First-principles data

Ra3Co2H12 (P-3m1, No. 164) by r2SCAN => electron effective mass for density of states calculations 3.1 m0, effective conduction band density of states (300 K) 1.3e+20 cm⁻³, energy separation to the next conduction band 0.73 eV, hole effective mass 35 m0, valence-band density-of-states effective mass 32 m0, hole effective density of states (Nv) at 300 K 4.6e+21 cm⁻³
C14H18Br2HgN2 (P-1) by r²SCAN+rVV10 => electron effective mass for density of states calculations 2.6 m0, effective conduction band density of states (300 K) 1e+20 cm⁻³, energy separation to the next conduction band 0.06 eV, hole effective mass 5.7 m0, valence-band density-of-states effective mass 6.7 m0, hole effective density of states (Nv) at 300 K 4.3e+20 cm⁻³
KNa2HfF8 (P2/m, No. 10) by r2SCAN => electron effective mass for density of states calculations 21 m0, effective conduction band density of states (300 K) 2.4e+21 cm⁻³, hole effective mass 32 m0, valence-band density-of-states effective mass 23 m0, hole effective density of states (Nv) at 300 K 2.8e+21 cm⁻³, ΔE to next VB (same spin) 0.00 eV
Ga2P3O9F3 (P6_3/m, No. 176) by r2SCAN => electron effective mass for density of states calculations 0.56 m0, effective conduction band density of states (300 K) 1e+19 cm⁻³, energy separation to the next conduction band 1.20 eV, hole effective mass 25 m0, valence-band density-of-states effective mass 20 m0, hole effective density of states (Nv) at 300 K 2.3e+21 cm⁻³
Cs3PdH7 (P4/mbm, No. 127) by r2SCAN => electron effective mass for density of states calculations 0.84 m0, effective conduction band density of states (300 K) 1.9e+19 cm⁻³, energy separation to the next conduction band 0.33 eV, hole effective mass 0.82 m0, valence-band density-of-states effective mass 0.79 m0, hole effective density of states (Nv) at 300 K 1.8e+19 cm⁻³
CsPrSiTe4 (P2_1/m, No. 11) by r²SCAN+rVV10 => electron effective mass for density of states calculations 0.80 m0, effective conduction band density of states (300 K) 1.8e+19 cm⁻³, energy separation to the next conduction band 0.32 eV, hole effective mass 0.68 m0, valence-band density-of-states effective mass 1.3 m0, hole effective density of states (Nv) at 300 K 3.8e+19 cm⁻³
CsKPaBr6 (P-31c) by r²SCAN+rVV10 => electron effective mass for density of states calculations 22 m0, effective conduction band density of states (300 K) 2.6e+21 cm⁻³, E(next same-spin CB) − E(lowest CB) 0.00 eV, separation between E_c↑ and E_c↓ 0.42 eV, valence-band density-of-states effective mass 21 m0, hole effective density of states (Nv) at 300 K 2.3e+21 cm⁻³
Rb2NbSBr5 (I4mm, No. 107) by r²SCAN+rVV10 => electron effective mass for density of states calculations 3.0 m0, effective conduction band density of states (300 K) 1.3e+20 cm⁻³, energy separation to the next conduction band 0.68 eV, hole effective mass 1.5 m0, valence-band density-of-states effective mass 3.9 m0, hole effective density of states (Nv) at 300 K 1.9e+20 cm⁻³
LiMnVF6 (P4_2nm, No. 102) by r²SCAN+U => electron effective mass for density of states calculations 38 m0, effective conduction band density of states (300 K) 5.9e+21 cm⁻³, E(next same-spin CB) − E(lowest CB) 1.22 eV, hole effective mass 22 m0, valence-band density-of-states effective mass 15 m0, hole effective density of states (Nv) at 300 K 1.4e+21 cm⁻³
CsAlP2Se3S4 (C2, No. 5) by r²SCAN+rVV10 => electron effective mass for density of states calculations 1.7 m0, effective conduction band density of states (300 K) 5.5e+19 cm⁻³, energy separation to the next conduction band 0.31 eV, hole effective mass 2.4 m0, valence-band density-of-states effective mass 3.3 m0, hole effective density of states (Nv) at 300 K 1.5e+20 cm⁻³
Li4HfRuO6 (C2, No. 5) by r2SCAN => electron effective mass for density of states calculations 4.6 m0, effective conduction band density of states (300 K) 2.5e+20 cm⁻³, E(next same-spin CB) − E(lowest CB) 0.12 eV, hole effective mass 5.8 m0, valence-band density-of-states effective mass 7.5 m0, hole effective density of states (Nv) at 300 K 5.2e+20 cm⁻³
AgBi2CuSe4 (Pmn2_1, No. 31) by r²SCAN+rVV10 => electron effective mass for density of states calculations 1.3 m0, effective conduction band density of states (300 K) 3.6e+19 cm⁻³, energy separation to the next conduction band 0.19 eV, hole effective mass 0.63 m0, valence-band density-of-states effective mass 1.1 m0, hole effective density of states (Nv) at 300 K 3e+19 cm⁻³
TlCuPS3 (P2_1/c, No. 14) by r2SCAN => electron effective mass for density of states calculations 0.97 m0, effective conduction band density of states (300 K) 2.4e+19 cm⁻³, energy separation to the next conduction band 0.00 eV, hole effective mass 4.9 m0, valence-band density-of-states effective mass 9.3 m0, hole effective density of states (Nv) at 300 K 7.2e+20 cm⁻³
alpha-tetraphosphorus tetrasulfide by r²SCAN+rVV10 => electron effective mass for density of states calculations 4.0 m0, effective conduction band density of states (300 K) 2e+20 cm⁻³, energy separation to the next conduction band 0.00 eV, hole effective mass 1.3 m0, valence-band density-of-states effective mass 1.6 m0, hole effective density of states (Nv) at 300 K 5.1e+19 cm⁻³
Al(SeH)Se (Pma2, No. 28) by r²SCAN+rVV10 => electron effective mass for density of states calculations 2.0 m0, effective conduction band density of states (300 K) 7.2e+19 cm⁻³, energy separation to the next conduction band 0.00 eV, hole effective mass 1.0 m0, valence-band density-of-states effective mass 2.0 m0, hole effective density of states (Nv) at 300 K 6.9e+19 cm⁻³
brucite MDH (P-3m1, No. 164) by r²SCAN+rVV10 => electron effective mass for density of states calculations 0.45 m0, effective conduction band density of states (300 K) 7.7e+18 cm⁻³, energy separation to the next conduction band 3.86 eV, hole effective mass 4.0 m0, valence-band density-of-states effective mass 7.5 m0, hole effective density of states (Nv) at 300 K 5.1e+20 cm⁻³